Simulation summary

Compound & Space group & Functional & Result \\
\hline
SrAl2O4 & P63 & r2SCAN & mean linear expansion coefficient α at 1000 K 7.4 ppm/K; mean linear expansion coefficient α at 1300 K 7.6 ppm/K \\
CaNb2O6 (calcium metaniobate) & Pbcn, No. 60 & r2SCAN & mean linear expansion coefficient α at 100 K 4.3 ppm/K; mean linear expansion coefficient α at 200 K 7.2 ppm/K; mean linear expansion coefficient α at room temperature 8.5 ppm/K; mean linear expansion coefficient α at 400 K 9.2 ppm/K; mean linear expansion coefficient α at 500 K 9.6 ppm/K; mean linear expansion coefficient α at 700 K 10.0 ppm/K \\
D011 nickel trialuminide & - & r2SCAN & mean linear expansion coefficient α at 1000 K 12.9 ppm/K; mean linear expansion coefficient α at 1300 K 13.0 ppm/K \\
GaAl3O6 & P-1 & r2SCAN & mean linear expansion coefficient α at 200 K 3.0 ppm/K; mean linear expansion coefficient α at room temperature 4.6 ppm/K; mean linear expansion coefficient α at 400 K 5.6 ppm/K; mean linear expansion coefficient α at 500 K 6.2 ppm/K; mean linear expansion coefficient α at 700 K 6.8 ppm/K; mean linear expansion coefficient α at 1000 K 7.1 ppm/K \\
BaGa4O7 & Pmn21, No. 31 & r2SCAN & mean linear expansion coefficient α at 100 K 3.7 ppm/K; mean linear expansion coefficient α at 200 K 5.8 ppm/K; mean linear expansion coefficient α at room temperature 7.1 ppm/K; mean linear expansion coefficient α at 400 K 7.8 ppm/K; mean linear expansion coefficient α at 500 K 8.1 ppm/K; mean linear expansion coefficient α at 700 K 8.5 ppm/K \\
Sc5Ti3N8 & R-3m, No. 166 & r2SCAN & mean linear expansion coefficient α at 100 K 2.3 ppm/K; mean linear expansion coefficient α at 200 K 5.8 ppm/K; mean linear expansion coefficient α at room temperature 7.6 ppm/K; mean linear expansion coefficient α at 400 K 8.5 ppm/K; mean linear expansion coefficient α at 500 K 9.0 ppm/K; mean linear expansion coefficient α at 700 K 9.4 ppm/K \\
hexagonal GaTe & P63/mmc & r2SCAN+rVV10 & mean linear expansion coefficient α at 1000 K 10.9 ppm/K \\
B & Pnnm & r2SCAN & mean linear expansion coefficient α at 1300 K 9.0 ppm/K \\
Sr5V3O13 & P63/m, No. 176 & r2SCAN & mean linear expansion coefficient α at 100 K 6.8 ppm/K; mean linear expansion coefficient α at 200 K 10.2 ppm/K; mean linear expansion coefficient α at room temperature 11.4 ppm/K; mean linear expansion coefficient α at 400 K 12.0 ppm/K; mean linear expansion coefficient α at 500 K 12.4 ppm/K; mean linear expansion coefficient α at 700 K 12.7 ppm/K \\
Ba4Hf3O10 & I4/mmm, No. 139 & r2SCAN & mean linear expansion coefficient α at 100 K 4.7 ppm/K; mean linear expansion coefficient α at 200 K 6.4 ppm/K; mean linear expansion coefficient α at room temperature 7.3 ppm/K; mean linear expansion coefficient α at 400 K 7.8 ppm/K; mean linear expansion coefficient α at 500 K 8.1 ppm/K; mean linear expansion coefficient α at 700 K 8.3 ppm/K \\
eta-carbide Mo3Co3C & - & r2SCAN & mean linear expansion coefficient α at 1000 K 10.1 ppm/K; mean linear expansion coefficient α at 1300 K 10.2 ppm/K \\
orthorhombic BaCu2S2 & - & r2SCAN & mean linear expansion coefficient α at 100 K 17.0 ppm/K; mean linear expansion coefficient α at 200 K 21.0 ppm/K; mean linear expansion coefficient α at room temperature 23.0 ppm/K; mean linear expansion coefficient α at 400 K 23.0 ppm/K; mean linear expansion coefficient α at 500 K 23.0 ppm/K; mean linear expansion coefficient α at 700 K 23.0 ppm/K \\